Simulation summary

Cu1 Ga1 O1 S1 in P3m1; PBEsol; cell volume 59.24 Å³; number of atoms in the cell 4
ReIr3 in P63/mmc; PET-OMat-S (machine-learned potential); cell volume (Z = 2) 116.5 Å³
Cs2 Te1 in P6_3/mmc; PBEsol; cell volume (Z = 2) 276.2 Å³
Rb2SiF6 in Fm-3m; r2SCAN+rVV10; cell volume 571.0 Å³; number of formula units Z 4
Ga1 Ni2 Zn1 in P4/mmm; SevenNet-0 (machine-learned potential) (remark: doubtful: it relaxed to a cell whose proportions differ from the given one's by over 8%); cell volume (4 atoms) 49.15 Å³
Ba2LaYPd4 in Pm; r²SCAN; cell volume 218.0 Å³; number of atoms in the cell 8
Mg1 S2 Se2 Te2 Zn5 in C2; HSE06; cell volume (24 atoms) 585.3 Å³; volume per atom 24.39 Å³
LaScAl4 in Pmma; SevenNet-l3i5 (machine-learned potential); cell volume 246.9 Å³; number of atoms in the cell 12; volume per atom 20.58 Å³
Ca4PrO(BO3)3 in Cm; r²SCAN; cell volume (36 atoms) 461.9 Å³; volume per atom 12.83 Å³
Ba2 F2 O1 Se2 Ta2 in I4/mmm; r²SCAN; cell volume (Z = 2) 351.4 Å³
Zr2GaN in R3m; vdW-DF2; cell volume (hexagonal axes) 209.0 Å³; number of atoms in the cell 12
Ag1 Au1 Ir2 Sn8 in I4/mmm; r2SCAN+SOC; cell volume (Z = 2) 557.2 Å³
Tm3Cu4Ge4 in Immm; r²SCAN; cell volume (Z = 2) 371.4 Å³; volume per atom 16.88 Å³
Al1 Ga1 O3 in Pna2_1; r2SCAN+rVV10; cell volume (Z = 8) 382.0 Å³; volume per atom 9.550 Å³
Bi1 Rh2 Sb1 in P-6m2; r²SCAN; cell volume (4 atoms) 80.32 Å³
Pd2P2O7 in C2/m; PBEsol; cell volume 330.9 Å³; number of formula units Z 2